DFT results

We ran HSE06 on rhombohedral NiCl₂O₈ in R-3 and found that its theoretical band gap is 5.51 eV.
We ran r²SCAN on melt-quenched amorphous Ni₀.₆₇W₀.₁₇Zr₀.₁₆ (remark: a learned potential made the glass; some cells are partly ordered) and found that its Kubo-Greenwood resistivity at 300 K is 155 μΩ cm.
We ran r²SCAN on Sc5Si2Te2 in Cmce (no spin) and found that its energy of formation is -1.06 eV/atom.
When K2GeBr3Cl2I in Cm is calculated with PET-OMat-S (machine-learned potential), the bulk modulus is 9 GPa.
We ran r2SCAN+U on Cu2NiO2 in C2/c and found that its vibrational free energy (50 K) is 55 meV/atom, its vibrational free energy (100 K) is 52 meV/atom, its vibrational free energy (200 K) is 37 meV/atom, its vibrational free energy (298 K) is 14 meV/atom, its vibrational free energy (600 K) is -94 meV/atom and its vibrational free energy (1000 K) is -294 meV/atom.
When glassy Hf₀.₆₂La₀.₂₄Al₀.₁₄Ox is calculated with r2SCAN with HSE06's shift (remark: a learned potential made the glass), the theoretical Tauc gap is 5.588 eV and the refractive index at 633 nm is 2.025.
When CdHClF2 in P21/m is calculated with HSE06, the theoretical band gap is 4.07 eV.
When orthorhombic La₃TaO₇ (110) covered by fcc Al (111), lattice match 4 is calculated with r2SCAN+rVV10, the shortest distance across is 1.76 Å and the interface dipole is 1.67 eV.
We ran PBEsol on trigonal YMgTlCl₆ in P312 and found that its lowest optical phonon at the zone centre (negative if imaginary) is 33.82 cm⁻¹, its mean electronic relative permittivity is 3.133, its long-wavelength refractive index (mean over directions) is 1.770 and its birefringence (extraordinary less ordinary index) is -0.013.
When CaZnPb in P63mc is calculated with HSE06 with spin–orbit coupling, the undoped conductivity over relaxation time (300 K) is 65 ×10¹⁸ per Ω m s, the undoped conductivity over relaxation time (600 K) is 68 ×10¹⁸ per Ω m s and the undoped conductivity over relaxation time (900 K) is 72 ×10¹⁸ per Ω m s.
When F on O's site in SiO2 in C2221 (site 8c at 0.16 0.22 0.95, in the growth that favours it most) is calculated with r2SCAN with HSE06 band edges, the formation energy with Fermi level in mid gap is 1.10 eV.
When monoclinic Al₁₁RuY in C2/m is calculated with r²SCAN, the elastic constant (C44) is 50.0 GPa, the elastic constant (C55) is 55.5 GPa, the elastic constant (C66) is 52.1 GPa, the elastic constant (C15) is -0.6 GPa, the elastic constant (C25) is -11.0 GPa and the elastic constant (C35) is 2.2 GPa.